compound; space group; theory; remark; result
vanadium oxide (VO); P6₃/mmc, #194; HSE06; -; net magnetic moment 0.00 μB per formula unit
RaBaCuSi; Pmmn; r²SCAN; -; total spin moment 0.00 μB/formula unit
BeAlBO₄; I2₁2₁2₁, #24; r²SCAN; -; total magnetic moment 0.00 μB/formula unit
Pa₂CuAu₃ intermetallic; P6/mmm, #191; r²SCAN; the magnetic order is undecided; magnetic moment per formula unit 0.01 μB
mercury tantalum chloride (Hg₄TaCl₆); Pm, #6; r2SCAN+rVV10; -; total magnetic moment 0.00 μB/formula unit
strontium praseodymium manganese oxide (Sr₃PrMn₂O₈); Amm2, #38; r²SCAN; "4f moments left out; the magnetic order is undecided"; total magnetic moment 7.0 μB/formula unit
europium cobalt germanide (EuCo₂Ge₂); I4/mmm, #139; WC; -; total spin moment per formula unit 6.86 μB
lanthanum neodymium bismuth oxide (LaNdBiO₂); P4/mmm, #123; HSE03; another spin order may be lower; magnetic moment 2.85 μB/formula unit
ZrVAl intermetallic; Imma, #74; r²SCAN; -; M_tot per f.u. 0.35 μ_B
tungsten molybdenum oxide (WMoO₆); P-1, #2; r2SCAN+rVV10; -; magnetic moment 0.00 μB per formula unit
sodium gadolinium ruthenium hydride (NaGdRuH₆); F-43m, #216; HSE06; another spin order may be lower; magnetic moment 7.00 μB/formula unit
calcium tin oxide (Ca₉Sn₃O₂); P4/mmm, #123; r2SCAN+rVV10; -; magnetic moment 0.00 μB/formula unit
NaPdH₂F₈; P-1, #2; r2SCAN+rVV10; -; net magnetic moment 1.00 μB per formula unit
Ti₂NbCu intermetallic; Fm-3m, #225; r²SCAN; -; net magnetic moment 0.00 μB/formula unit
antiperovskite Gd₃AlC; -; r²SCAN; other calculations of this phase find no net moment; magnetic moment 21.27 μB per formula unit
magnesium platinum bromide (Mg₂PtBr₂); P-3m1, #164; r2SCAN+rVV10; -; total spin moment per formula unit 0.00 μB